Simulation summary

Ta-Nb-W-Al compound TaNbWAl (space group P4mm), 1:1 superlattice / r2SCAN / density of states within about 0.4 eV of the Fermi level 0.572 states/eV per atom